Simulation summary

Crystal; Space group; Functional; Result
ScIr3B2; P6/mmm; r²SCAN; volume of the unit cell (6 atoms) 77.71 Å³
La2H2ClI3; P3m1; rVV10; volume of the unit cell (Z = 1) 225.9 Å³
Hf₃Sc₃Ru₄Ga₂; No. 139; HSE; "volume of the unit cell 412.7 Å³; number of atoms in the cell 24"
ZrS (zirconium monosulfide); No. 129; GFN1-xTB (tight binding); volume of the unit cell (Z = 2) 80.30 Å³
Al2GaP2As; P3m1; GFN1-xTB (tight binding); "volume of the unit cell 131.7 Å³; number of atoms in the cell 6"
LiScAuIn; No. 216; GGA-PBEsol; volume of the unit cell (16 atoms) 281.3 Å³
TiSiO₄ (titanium orthosilicate); No. 82; rigid-ion Morse (force field); "volume of the unit cell 240.2 Å³; number of atoms in the cell 12; volume per atom 20.01 Å³"
V₂Pd₂C; No. 166; GGA-PBEsol; "volume of the unit cell (hexagonal axes, 15 atoms) 181.5 Å³; volume per atom 12.10 Å³"